Computed values

rhombohedral TiV2CrC4 in R3m, No. 160
functional: r²SCAN
volume of the conventional unit cell (hexagonal axes): 217.2 Å³
number of atoms in the cell: 24
volume per atom: 9.052 Å³

TaSnSe4 in P2/m
functional: PBE+D3(BJ)
volume of the conventional unit cell (6 atoms): 145.3 Å³

cubic PdRhIn2 in Fm-3m, No. 225
functional: BEEF-vdW
volume of the conventional unit cell: 285.4 Å³
number of formula units Z: 4

Sc4AgZn3 in R-3m
functional: r²SCAN
volume of the conventional unit cell (hexagonal axes): 452.6 Å³
number of formula units Z: 3